Crystal & Space group & System & Theory & Remark & Result \\
\hline
SrCoF₆ & R-3m, rhombohedral & +2.25% [1-100] uniaxial strain & HSE06 & doubtful: a missing or small moment may come from starting with too little spin, or none & maximum atom-resolved spin moment 1.120 μ_B \\
SbTeSe & C2/m, monoclinic & (100)-oriented surface, slab thickness = 12.5 Å & MS2 & - & calculated energy band gap 0.0 eV \\
half-Heusler LiCdAs & - & - & r2SCAN & - & centroid of the Li-projected phonon DOS 265 cm^-1; centroid of the Cd-projected phonon DOS 96 cm^-1; centroid of the As-projected phonon DOS 150 cm^-1 \\
amorphous Ga₀.₆Hf₀.₄O₁.₇–AlGaAs₂ interface & - & - & r2SCAN with hybrid band edges & a learned potential made the glass; this method failed its lab check & band offset CBM(insulator) − CBM(semiconductor) 0.30 eV; band offset VBM(semiconductor) − VBM(insulator) 3.294 eV \\
RbKS & P4₂/mmc, tetragonal & - & r2SCAN & - & calculated minimum direct energy gap 2.508 eV \\
CsPbBrCl2 & P4/mbm & - & r2SCAN+rVV10 & - & V/N 36 A^3/atom \\
Y₃Rh₉Ga₃Si₂ & P-62m, hexagonal & - & r2SCAN & - & bulk elastic modulus 170 GPa \\
FeAl(BO₃)₂ & R-3, rhombohedral & - & r2SCAN with spin–orbit coupling & - & magnetic anisotropy constant K 0.098 MJ/m³; magnetocrystalline anisotropy energy 0.052 meV per magnetic atom \\